Simulation summary

formula  space group  theory  remark  total spin moment per formula unit [μB]
Ca47 Fe1 O16 Sn16  Cm  r2SCAN  the magnetic order is undecided  0.00
cubic PbVO3  Pm-3m  LDA  -  0.33